{"compound": "Ru", "method": "EAM (force field)", "unit cell volume [Å³]": 27.16, "number of atoms in the cell": 2, "volume per atom [Å³]": 13.58}
{"compound": "SrCaCu4O4", "space_group": "I-4m2", "method": "PBEsol", "unit cell volume [Å³]": 273.2, "number of formula units Z": 2}
{"compound": "Li4H3(OH)", "space_group": "R3m", "method": "r2SCAN+rVV10", "unit cell volume (hexagonal axes, Z = 3) [Å³]": 211.7, "volume per atom [Å³]": 7.840}
{"compound": "Sr2RuBiO6", "space_group": "Fm-3m", "method": "PET-OMat-S (machine-learned potential)", "remark": "not the ground state", "unit cell volume [Å³]": 599.7, "number of atoms in the cell": 40}
{"compound": "NiZnSn2", "space_group": "P-3m1", "method": "optB86b-vdW", "unit cell volume (Z = 1) [Å³]": 76.84, "volume per atom [Å³]": 19.21}
{"compound": "VCu", "space_group": "P4/nmm", "method": "r2SCAN", "unit cell volume (Z = 2) [Å³]": 50.52}
{"compound": "Nb12Ge3Sb", "space_group": "Cmmm", "method": "r2SCAN", "unit cell volume (32 atoms) [Å³]": 556.8}
{"compound": "TbNi12B6", "space_group": "R-3m", "method": "PBE", "unit cell volume (hexagonal axes, 57 atoms) [Å³]": 572.9}
{"compound": "Lu2O", "space_group": "P-3m1", "method": "PBEsol", "unit cell volume (Z = 1) [Å³]": 53.96}
{"compound": "SnGeSSe", "space_group": "Pmmn", "method": "AM05+SOC", "unit cell volume (8 atoms) [Å³]": 180.2, "volume per atom [Å³]": 22.52}
{"compound": "Ca2BiMnSe4", "space_group": "P4/mmm", "method": "r2SCAN+rVV10", "unit cell volume [Å³]": 203.1, "number of atoms in the cell": 8, "volume per atom [Å³]": 25.39}
{"compound": "CdZnGe4O10", "space_group": "Amm2", "method": "r2SCAN", "unit cell volume [Å³]": 362.0, "number of formula units Z": 2, "volume per atom [Å³]": 11.31}
{"compound": "BaPb3", "space_group": "P6_3/mmc", "method": "r2SCAN", "unit cell volume (8 atoms) [Å³]": 275.9, "volume per atom [Å³]": 34.49}
{"compound": "Au3Ga", "space_group": "Immm", "method": "PBEsol", "unit cell volume [Å³]": 135.7, "number of atoms in the cell": 8}
{"compound": "Al4HfZrC5", "space_group": "R3m", "method": "SevenNet-0 (machine-learned potential)", "unit cell volume (hexagonal axes) [Å³]": 397.6, "number of atoms in the cell": 33, "volume per atom [Å³]": 12.05}
{"compound": "CsRbCuBr4", "space_group": "P21/m", "method": "r2SCAN+rVV10", "unit cell volume [Å³]": 481.3, "number of atoms in the cell": 14}
{"compound": "Hg5Se2Te3", "space_group": "R3m", "method": "PBE", "unit cell volume (hexagonal axes, 30 atoms) [Å³]": 1034}
{"compound": "Ca2MnCoO6", "space_group": "P4/mmm", "method": "PET-OMat-S (machine-learned potential)", "unit cell volume [Å³]": 109.2, "number of formula units Z": 1}
{"compound": "Ti2PdPtSi4", "space_group": "Pm", "method": "MACE-MPA-0 (machine-learned potential)", "remark": "doubtful: it relaxed to a cell whose proportions differ from the given one's by over 8%", "unit cell volume (Z = 1) [Å³]": 125.7}
{"compound": "SmInN2", "space_group": "R-3m", "method": "r2SCAN+rVV10", "unit cell volume (hexagonal axes, Z = 3) [Å³]": 170.9, "volume per atom [Å³]": 14.24}
{"compound": "CsAu", "space_group": "Fm-3m", "method": "optPBE-vdW", "unit cell volume [Å³]": 399.3, "number of atoms in the cell": 8}
{"compound": "K2AgVS4", "space_group": "Fddd", "method": "HSE06", "unit cell volume [Å³]": 1732, "number of formula units Z": 8}
{"compound": "cubic ZrO2", "space_group": "Fm-3m", "method": "LDA", "unit cell volume [Å³]": 128.1, "number of atoms in the cell": 12}
{"compound": "Sn4SSe2Te", "space_group": "C2/m", "method": "HSE06", "unit cell volume [Å³]": 442.5, "number of formula units Z": 2, "volume per atom [Å³]": 27.66}
{"compound": "Pd4NiAl5", "space_group": "P4/mmm", "method": "PBEsol", "unit cell volume (10 atoms) [Å³]": 136.2, "volume per atom [Å³]": 13.62}
{"compound": "Cs3Co2O5", "space_group": "Ama2", "method": "r2SCAN+rVV10", "unit cell volume (Z = 4) [Å³]": 832.8}
{"compound": "Cr2O3", "space_group": "Pbcn", "method": "r2SCAN+U", "unit cell volume [Å³]": 188.4, "number of atoms in the cell": 20}
{"compound": "NiAs-type PtSb", "method": "PBE", "unit cell volume [Å³]": 85.58, "number of atoms in the cell": 4}
{"compound": "Zr3Ta3N", "space_group": "Fd-3m", "method": "r2SCAN", "unit cell volume [Å³]": 2012, "number of atoms in the cell": 112, "volume per atom [Å³]": 17.96}
{"compound": "IrPb2", "space_group": "Fm-3m", "method": "HSE06", "unit cell volume [Å³]": 287.4, "number of atoms in the cell": 12}
{"compound": "Y2Pt2Pb", "space_group": "P4/mbm", "method": "r2SCAN", "unit cell volume (Z = 2) [Å³]": 224.8, "volume per atom [Å³]": 22.48}
{"compound": "VGe2", "space_group": "I4/mmm", "method": "LDA", "unit cell volume [Å³]": 83.43, "number of formula units Z": 2, "volume per atom [Å³]": 13.91}